Cu2CdGe3S8 [C2]
functional: r2SCAN
unit-cell volume: 600.6 Å³
number of formula units Z: 2

SrCaTiO4 [Cmcm]
functional: rigid-ion Morse (force field)
cell volume V: 368.1 Å³
number of formula units Z: 4

ThTlAuSe₃ [Cmcm]
functional: PBEsol
conventional cell volume: 641.6 Å³
number of formula units Z: 4
volume per atom: 26.73 Å³

Zr₃Sn [Pm3̄m]
functional: PBEsol
unit cell volume (Z = 1): 85.87 Å³
volume per atom: 21.47 Å³

Y₈Pt₈O₂₇ [Cm]
functional: r2SCAN
unit cell volume: 1048 Å³
number of formula units Z: 2

RbKCeTeO6 [F-43m]
functional: r2SCAN+rVV10
volume of the conventional unit cell (Z = 4): 580.8 Å³
volume per atom: 14.52 Å³

Ta₂Pt [I4/mmm]
functional: HSE12s
volume of the conventional unit cell (Z = 2): 100.8 Å³

TaMoIr₂ [I4̄m2]
functional: HSE12s
conventional cell volume (8 atoms): 120.7 Å³

Rh₂MgIn [P4/mmm]
functional: SCAN+rVV10
unit cell volume: 60.99 Å³
number of formula units Z: 1

cadmium orthosilicate (Cd₂SiO₄) [I4/mmm]
functional: HISS
volume of the conventional unit cell: 143.4 Å³
number of atoms in the cell: 14

CsCdInTe3 [C2/c]
functional: PBE0
unit cell volume (96 atoms): 3973 Å³
volume per atom: 41.39 Å³

Rb5UF9 [Cmc21]
functional: r2SCAN+U
cell volume V (Z = 4): 1179 Å³